1. Fe5PtPd3Ni in P4mm: DFT (PBEsol) formation energy from the elements -0.05 eV/atom
2. LaRhP (lanthanum rhodium phosphide) in P63/mmc, #194: DFT (PBEsol) mean atomic volume 20.0 Å³/atom
3. LuFe2Si2 (lutetium iron silicide) in I4/mmm, #139: r²SCAN with spin–orbit coupling spin magnetization 0.77 T
4. BaSr2P2O8 in R-3m, #166: r2SCAN meta-GGA specific heat c_v at 298 K 0.456 J/g·K
5. Rh2TaSn in I4/mmm: r2SCAN meta-GGA mean atomic volume 16.1 Å³/atom
6. Pt-Ni compound Pt3Ni5 in C2/m, #12, substitutional Au on the Ni site (Au_Ni) (next to 9 Ni and 3 Pt), sublattice concentration 1/15: DFT-LDA DOS within ~0.4 eV of E_F 1.568 states/eV per atom, DOS spin polarization near E_F -48.91 %, net μ_spin per cell 11.78 Bohr magnetons, largest local spin magnetic moment μ_spin 0.743 Bohr magnetons
7. K3NbTe4 (potassium niobium telluride) in I-43m, #217: r²SCAN+rVV10 electron effective mass m* 0.94 mₑ
8. YZr2Ru3 in P4/mmm: r2SCAN meta-GGA r2SCAN electron-phonon resistivity at 300 K in the lowest-resistivity direction, including any SOC correction 4.43 μΩ-cm
9. Sc-Pd-Al compound ScPd5Al2 in I4/mmm, #139: r2SCAN meta-GGA bare intraband plasma frequency ħω_p 4.01 eV, smallest eigenvalue of the unscreened plasma frequency tensor 3.26 eV, solar-weighted absorptance of an optically thick sample 44 %, daylight transmittance of a 10 nm film 20 %, bandwidth of hyperbolic dispersion 0.00 eV, ⟨ε_2^inter⟩ (800–2500 nm) 31
10. InCr5S8 (indium chromium sulfide) in P1, #1: r2SCAN meta-GGA shortest Cr–S bond length 2.35 Å, shortest In–S bond length 3.00 Å
11. perovskite VErO3: r2SCAN meta-GGA rigidity modulus 95 GPa, elastic modulus 247 GPa
12. Na3BiCl6 (sodium bismuth chloride) in C2, #5: r²SCAN+rVV10 effective mass of holes in a direction inclined at 4° to [101] 2.5 mₑ, hole eff. mass (b direction) 6.9 mₑ, effective mass of holes in a direction inclined at 6° to [10−1] 10 mₑ
13. Pb2HgS3 in C2/m: r²SCAN+rVV10 shortest Hg–S bond length 2.46 Å, shortest Pb–S bond length 2.76 Å
14. amorphous Si79Al11Mg10 oxide: r²SCAN+rVV10 (remark: a learned potential made the glass) mass density (ρ) 2.380 g cm⁻³, Young's modulus E 80.284 GPa, average number of nearest neighbors per cation 4.089, bond length (mean) 1.683 Å, ΔE_f -2.984 eV/atom
15. C14H14B2N2O12Pt in P-1, #2: r²SCAN+rVV10 B 2p electron count per atom (filled states) 1.3, mean energy of the filled boron 2p states measured from the valence band edge -5.48 eV, C 2p electron count per atom (filled states) 2.3, mean energy of the filled carbon 2p states measured from the valence band edge -5.65 eV, O 2p electron count per atom (filled states) 4.7, mean energy of the filled oxygen 2p states measured from the valence band edge -4.89 eV
16. Sc3MnC3 in Cmcm: r²SCAN with spin–orbit coupling orbital moment of Mn for c-axis magnetisation -0.007 Bohr magnetons, orbital moment of Mn for a-axis magnetisation 0.005 Bohr magnetons